According to HISS+SOC, In3Au6Bi2Sb [P1] (remark: doubtful: it includes the strain energy of another functional's geometry) has an energy of mixing from InAu2Sb and InAu2Bi in the Pm structure of 3.231 meV/atom.